With r2SCAN+rVV10, we obtain for triclinic Ag3CaCl6 (space group P-1, triclinic) a magnetic moment per formula unit of 0.00 μB. Calculations on Nd8SiO4(AsO4)7 (space group I222) with r²SCAN (remark: 4f moments left out; the magnetic order is undecided) yield a total spin moment of 1.00 μB per formula unit. With r2SCAN+U, we obtain for RbSrPuCl6 (space group P-31c) a net magnetic moment of 5.00 μB per formula unit. With r²SCAN, we obtain for tetragonal Ru2MnTi (space group P4/mmm, tetragonal) (remark: other calculations of this phase find no net moment) a total magnetic moment of 3.30 μB per formula unit.